Computed values

formula; symmetry; method; remark; result
GeSi2C2Sn; Cm; DFT-PBEsol; -; volume of the unit cell (12 atoms) 180.5 Å³
SnCdAg2S2Se2; P1; DFT-PBEsol; -; "volume of the unit cell 404.3 Å³; number of atoms in the cell 16; volume per atom 25.27 Å³"
AlAg2LaS4; I-42m; DFT-r2SCAN; -; volume of the unit cell (16 atoms) 345.3 Å³
SnPb2MgS4; P2/m; DFT-PBEsol; -; "volume of the unit cell 185.3 Å³; number of atoms in the cell 8"
Sc4PN3; Pm-3m; PET-OMat-S (machine-learned potential); -; "volume of the unit cell 107.7 Å³; number of atoms in the cell 8; volume per atom 13.47 Å³"
Cu3IrIn8; Pm-3m; DFT-PBEsol; -; "volume of the unit cell 247.7 Å³; number of formula units Z 1"
Al3AgTi2; P2/m; EAM (force field); doubtful: it relaxed to a cell whose proportions differ from the given one's by over 8%; volume of the unit cell (6 atoms) 104.5 Å³
ZnMgO2; Pmn21; PET-MAD-S 1.6 (machine-learned potential); -; "volume of the unit cell 94.44 Å³; number of formula units Z 2"
L12 Al3Lu; Pm-3m; DFT (LDA); -; volume of the unit cell (Z = 1) 69.30 Å³
Sc2Se3; R-3; DFT-r2SCAN; -; "volume of the unit cell (hexagonal axes) 739.8 Å³; number of formula units Z 6; volume per atom 24.66 Å³"
rock-salt LuN; -; HSE06+D3; -; volume of the unit cell (Z = 4) 104.4 Å³
GeSn4C; Cm; DFT-PBEsol; -; volume of the unit cell (Z = 2) 304.4 Å³
AlMoW2; P42/mmc; DFT-r2SCAN; -; volume of the unit cell (Z = 2) 122.3 Å³
Ga3PdLa2; Fmmm; DFT-r2SCAN; -; "volume of the unit cell 1128 Å³; number of formula units Z 8"
Ag3AsO4; P-43n; DFT-r2SCAN; -; "volume of the unit cell 232.0 Å³; number of formula units Z 2"
K2MgF4; I4/mmm; SevenNet-l3i5 (machine-learned potential); -; "volume of the unit cell (Z = 2) 217.1 Å³; volume per atom 15.51 Å³"